{"compound": "Cu2Pd2TiHf2As4", "space_group": "Pm, monoclinic", "method": "r2SCAN", "density of states at the Fermi level with spin-orbit coupling [per eV per atom]": 0.38}
{"compound": "Ti4Ir2In5", "space_group": "P2/m", "method": "r2SCAN", "density of states at the Fermi level with spin-orbit coupling [per eV per atom]": 0.36}
{"compound": "Au3Cu3Pt2", "space_group": "Immm, orthorhombic", "method": "r2SCAN", "density of states at the Fermi level with spin-orbit coupling [per eV per atom]": 0.45}
{"compound": "Au2SnTe3", "space_group": "Imm2", "method": "r2SCAN+rVV10", "density of states at the Fermi level with spin-orbit coupling [per eV per atom]": 0.16}
{"compound": "SrIn2Sn2", "space_group": "I4/mmm", "method": "r2SCAN", "density of states at the Fermi level with spin-orbit coupling [per eV per atom]": 0.45}
{"compound": "Y4RhSnGe4", "space_group": "C2/m", "method": "r2SCAN", "density of states at the Fermi level with spin-orbit coupling [per eV per atom]": 0.38}
{"compound": "Ba8Ir2Au", "space_group": "C2/m", "method": "r2SCAN", "density of states at the Fermi level with spin-orbit coupling [per eV per atom]": 0.66}
{"compound": "SnGaZn2", "space_group": "I-42d, tetragonal", "method": "r2SCAN", "density of states at the Fermi level with spin-orbit coupling [per eV per atom]": 0.32}